r2SCAN+rVV10 predicts that In2Mg3Cl8 (space group P6_3/mmc) has a magnetic moment per formula unit of 0.00 μB.
DFT (r2SCAN) predicts that L21 InPd2Mn has a magnetic moment per formula unit of 4.45 μB.
r2SCAN+rVV10 predicts that α-MoSi2 (space group I4/mmm) has a magnetic moment per formula unit of 0.00 μB.
DFT (r2SCAN) predicts that SrPdN (space group P4/mmm) has a magnetic moment per formula unit of 0.00 μB.